First-principles data

Compound, Space group, Theory, Remark, Result
HfTa2CrC4, "C2/m, No. 12", WC, another spin order may be lower, net moment 2.17 μB/formula unit
V3CrC, "C2/m, No. 12", r²SCAN, -, magnetic moment 0.00 μB per formula unit
TlAgSb2Te4, "R-3m, No. 166", r²SCAN, -, net magnetic moment 0.00 μB/formula unit
La12Co5Al, "C2/m, No. 12", r²SCAN, -, net magnetic moment per formula unit 0.00 μB